[r²SCAN] Cs2Pa3ReO12 [R-3m]: bandgap (r2SCAN, SOC not included) = 2.31 eV
[r²SCAN] Sr2CaSb2 (strontium calcium antimonide) [No. 164]: bandgap (r2SCAN, SOC not included) = 0.67 eV